Simulation summary

compound	functional	remark	electronic dielectric constant	static dielectric constant
amorphous 51.1ZnO·40.2SnO₂·8.7Ga₂O₃	r2SCAN+rVV10	a learned potential made the glass	4.17	15.6